First-principles data

With r2SCAN+U, we obtain for K2Fe(SO4)2·6H2O (space group P21/c) an electric field gradient (EFG) Vzz at sulfur nuclei of -0.78 ×10²¹ V/m², an electric field gradient asymmetry η at the sulfur nucleus of 0.29, a magnitude of CQ(S) of 1.31 MHz and a maximum sulfur nuclear quadrupole resonance (NQR) frequency of 0.666 MHz.
With r2SCAN+rVV10, we obtain for Cd4MnTeSe4 (space group I-4) an electron DOS mass of 0.06 m_0, a valence-band DOS effective mass of 1.15 m_0, a closest approach in energy of the next band to the lowest conduction band in the vicinity of the CBM of 3.26 eV, a lightest principal electron mass of 0.10 m_0, a m*e along the heaviest axis of 0.10 m_0 and a magnitude of the exchange splitting of the conduction band edge of 0.22 eV.
With r2SCAN+rVV10, we obtain for a random alloy of SnS0.25Te0.75 (space group Pnma) a V/N of 30.6 Å³/atom.
With DFT (r2SCAN), we obtain for CrAlB4 (space group Immm) a ρ × λ (worst axis) of 54.0 ×10⁻¹⁶ Ω m².